Calculations on In₃AlN₃P in #156 with PET-OMat-S (machine-learned potential) yield a lowest optical-branch frequency at the BZ center (negative for an imaginary mode) of 53.99 cm^-1.
Calculations on the (110) surface of IrCuAl2 in Cmme (ending in IrCuAl2 over IrCuAl2) with r²SCAN yield a directionally averaged tensile surface stress of 3.5 N/m.
Calculations on Hf₄FeCo₃ in #139 with r²SCAN yield a DOS at EF with SOC of 0.44 per eV per atom and an E_coh with spin-orbit coupling of 5.68 eV atom⁻¹.
Calculations on the La₂O₃(0001) (P3̄m1)/ThOSe(001) (P4/nmm) interface with r2SCAN+rVV10 yield a W_sep of 0.360 J/m², a shortest distance across the interface of 3.13 Å and an interface dipole (ID) of -0.147 eV.
Calculations on TaNb₂As in #82 with r²SCAN yield an optical dielectric constant (real part, 633 nm) of 2.4 and an imaginary part of the relative permittivity at 633 nm of 26.
With r²SCAN, we obtain for HfTa₃Co₂ in #42 a nearest-neighbour Co–Co distance of 2.53 Å, a Ta–Co nearest-neighbor distance of 2.59 Å and a Hf–Co nearest-neighbor distance of 2.64 Å.
Calculations on Na₂SrZrF₈ in #82 with HSE yield a calculated minimum direct energy gap of 8.55 eV and a calculated band gap including spin-orbit coupling of 8.54 eV.
With r²SCAN, we obtain for Ag₂Au₉Ga₄ in #164 an absorption cross section per particle volume (C_abs/V) for a small sphere immersed in water, 400 to 700 nm of 24 μm²/μm³ and an absorption cross section per particle volume (C_abs/V) for a small sphere immersed in water, 700 to 1350 nm of 2.2 μm²/μm³.
With r²SCAN, we obtain for TaVIr2 in I4mm a mass density of 17.24 g/cm^3, an average nearest-neighbor distance ⟨dNN⟩ of 2.692 Å, a length of lattice vector a of 5.635 Å and a c lattice constant of 14.96 Å.
With r²SCAN, we obtain for yttrium tetraboride (YB₄) in #127 an absorption cross section per particle volume (C_abs/V) for a small sphere immersed in water, 400 to 700 nm of 20 μm²/μm³ and an absorption cross section per particle volume (C_abs/V) for a small sphere immersed in water, 700 to 1350 nm of 8.9 μm²/μm³.
With r²SCAN, we obtain for WPt₆Au in #123 a mean atoms-in-molecules (AIM) basin volume for W of 12.2 Å3, a mean atoms-in-molecules (AIM) basin volume for Pt of 16.0 Å3 and a mean atoms-in-molecules (AIM) basin volume for Au of 16.2 Å3.
Calculations on Sc₂NbB₆ in #191 (shear strain of +3.6% between the [112̄0] and [11̄00] directions) with PET-OMAD-S (machine-learned potential) yield an E_strain of 9.177 meV/atom and a shear stress σs of 8.699 GPa.